{"formula": "orthorhombic Fe4TeSe3", "sg": "Amm2", "xc": "r2SCAN+rVV10 shifted to the HSE06 gap", "calculated onset–gap separation (E_onset − E_gap) [eV]": 0.03}
{"formula": "tetragonal LiSr4Si4N8F", "sg": "P4nc", "xc": "DFT-r2SCAN", "electron density-of-states effective mass [m_e]": 0.77, "conduction band effective density of states N_c at 300 K [per cm³]": 1.7e+19, "energy separation to the next conduction band [eV]": 0.11, "m_h [m_e]": 1.1, "valence-band density-of-states effective mass [m_e]": 3.2, "N_V (300 K) [per cm³]": 1.4e+20}
{"formula": "orthorhombic Rb4TlI5", "sg": "Immm", "xc": "r2SCAN + SOC", "r2SCAN gap with SOC [eV]": 3.21}
{"formula": "Sc2MgCSb", "sg": "P4/mmm", "xc": "DFT-r2SCAN", "reflectance at 450 nm [%]": 42, "reflectance at 550 nm [%]": 37, "reflectance at 633 nm [%]": 37, "reflectance at 650 nm [%]": 37}
{"formula": "tetragonal CdZnTe2", "sg": "I-42d", "case": "vacancy on the Te sublattice", "xc": "DFT-HSE06", "transition level (0/2+) above E_v [eV]": 0.86, "transition level (0/2+) below E_c [eV]": 1.02, "transition level (2-/0) above E_v [eV]": 1.77, "transition level (2-/0) below E_c [eV]": 0.11}
{"formula": "monoclinic CoInSn3", "sg": "C2/m", "xc": "DFT-r2SCAN", "calculated band gap including spin-orbit coupling [eV]": 0.00}
{"formula": "CaMg4Ag2", "sg": "Cmmm", "xc": "DFT-r2SCAN", "interband part of Im ε(ω) at a photon energy of 0.5 eV": 102, "interband part of Im ε(ω) at a photon energy of 0.75 eV": 45, "interband part of Im ε(ω) at a photon energy of 1 eV": 24, "interband part of Im ε(ω) at a photon energy of 1.25 eV": 16, "interband part of Im ε(ω) at a photon energy of 1.5 eV": 11, "interband part of Im ε(ω) at a photon energy of 2 eV": 7.8}
{"formula": "trigonal MnFe2Co3", "sg": "P-3m1", "case": "(10-12) slab", "xc": "DFT-r2SCAN", "E_vac − E_F [eV]": 4.9}